[r2SCAN] LiFeSi2(3 3 1) slab (space group Fm-3m), non-spin-polarized: electron work function = 3.39 eV
[r2SCAN] Sc3HfRh2 (space group Pmc21): Drude plasma frequency = 2.10 eV, square root of the mean-square Fermi velocity = 2.02 ×10⁵ m/s, ρ_0λ product = 24.1 ×10⁻¹⁶ Ω m², min. plasma freq. = 1.42 eV, maximum Drude plasma frequency = 2.76 eV, electrical resistivity times electron mean free path (ρ·λ) for transport along the best axis = 14.3 ×10⁻¹⁶ Ω m²
[r²SCAN+rVV10] RbGdZnS3 (space group Cmcm): energy above the convex hull = 10 meV/atom, cohesive energy of the solid = 4.41 eV/atom, mass density = 4.37 g/cc
[r2SCAN] SnV2O6 (space group P-31m), (10-11) surface: E_surf = 0.92 J m⁻²
[r²SCAN+rVV10] CaPtH2F8 (space group C2/m): VB1–VB2 splitting = 0.19 eV
[r2SCAN] Na3Cd2NpS6 (space group C2/m): atomic volume = 21.6 Å^3/atom
[r2SCAN] NaZn2InTe4 (space group I-42m): optical dielectric constant calculated with r2SCAN = 7.08
[r2SCAN] Ca4RhZn3 (space group Pmm2): spectral position of the reflectivity minimum = 400 nm, reflectivity at the bottom of the spectral dip = 50 %
[HSE06] ordered GaP0.5As0.5, (010) surface slab, ~14 Å thick ({11-20} of the parent hexagonal lattice): electron affinity χ = 4.14 eV
[r2SCAN] AgTeO4 (space group P2_1/c): average phonon frequency ⟨ω⟩ = 356 cm-1, θ_D (from mean phonon frequency) = 682 K, width of the widest forbidden frequency range between phonon bands = 43 cm-1, zero-point energy correction = 66.2 meV/atom, c_v at 298 K = 0.382 kJ/(kg K)
[r²SCAN + SOC] ordered GeTe0.5Se0.5 (space group R-3m) (remark: The undoped crystal's own electrons and holes change the coefficient by 10 μV/K or more up to 10¹⁸ per cm³ at 600 K and up to 10¹⁹ at 900 K, and the second set's often at heavier doping and lower temperature too. Those values hang on the gap, and on giving electrons and holes the same relaxation time. r2SCAN usually makes a gap too narrow. HSE06 gives these bands a gap of 0.44 eV): σ_a/τ (undoped, 300 K) = 0.067 ×10¹⁸ per Ω m s, σ_a/τ (undoped, 600 K) = 1.3 ×10¹⁸ per Ω m s, σ_a/τ (undoped, 900 K) = 5.5 ×10¹⁸ per Ω m s, intrinsic σ/τ along c at 300 K = 0.070 ×10¹⁸ per Ω m s, intrinsic σ/τ along c at 600 K = 1.4 ×10¹⁸ per Ω m s, intrinsic σ/τ along c at 900 K = 5.4 ×10¹⁸ per Ω m s
[r²SCAN+U] MnTe6O13 (space group R-3) (remark: without LO-TO splitting): highest phonon wavenumber at q = 0 (without LO–TO splitting) = 786 cm-1
[r2SCAN] Y3Rh4In (space group R-3m): lightness (L*) = 71, CIE a* = 5, colour coordinate b* = 6, chroma C* = 8
[r2SCAN] Pt2Zn3Al (space group Fd-3m): elastic constant C11 = 217 GPa, elastic constant C12 = 103 GPa, elastic constant C44 = 33.9 GPa
[r2SCAN] ordered Ge0.25Si0.75 (space group P-4m2): phonon cutoff frequency = 494 cm-1, average phonon frequency ⟨ω⟩ = 300 cm-1, θ_D (from mean phonon frequency) = 576 K, width of the widest forbidden frequency range between phonon bands = 23 cm-1, zero-point energy correction = 55.9 meV/atom, c_v at 298 K = 0.523 kJ/(kg K)
[PBEsol] IrNiCu4(1 0 1) slab (space group P4/mmm), 10.1 Å thick film: electronic density of states near the Fermi level (within about 0.2 eV) = 0.897 states/eV per atom
[r2SCAN] K2MgPuO6 (space group Fm-3m): energy above the convex hull = 99 meV/atom, cohesive energy of the solid = 4.60 eV/atom, mass density = 5.42 g/cc, ΔE_f with SOC = -2.310 eV/atom
[r²SCAN+U] Cu2O(SO4) (space group Pnnm): closest S–O contact distance = 1.46 angstrom, closest Cu–O contact distance = 1.81 angstrom
[r2SCAN] Na3BN2 (space group P2_1/c): ⟨q_Bader⟩(Na) = 0.83 e, ⟨q_Bader⟩(B) = 2.05 e, ⟨q_Bader⟩(N) = -2.28 e
[r²SCAN+rVV10] BiSe2 (space group C2/m), excess electron self-trapped as a small polaron (remark: no self-trapped carrier was found): self-trapping energy = 0.00 eV
[r²SCAN+rVV10] C30H22Co2N4O10 (space group P-1): occupation n_2p per C atom = 2.5, mean energy of the filled carbon 2p states measured from the valence band edge = -5.74 eV, occupation n_2p per O atom = 4.8, mean energy of the filled oxygen 2p states measured from the valence band edge = -4.38 eV
[PBEsol] ZrTiAgCu (space group P4mm): theoretical band gap E_g = 0.00 eV
[r²SCAN+rVV10] (ClO2)BF4 (space group Cc): vib. free energy (50 K) = 83 meV/atom, vib. free energy (100 K) = 80 meV/atom, vib. free energy (200 K) = 67 meV/atom, vib. free energy (298 K) = 47 meV/atom, vib. free energy (600 K) = -47 meV/atom, vib. free energy (1000 K) = -223 meV/atom
[r2SCAN] NiPdPt4 (space group P4/mmm): zz component of the Ni electric-field-gradient tensor in its principal axis system = 2.14 ×10²¹ V/m², nickel electric field gradient (EFG) asymmetry parameter = 0.00, Ni NQCC (absolute value) = 8.37 MHz, highest NQR transition frequency for Ni = 4.19 MHz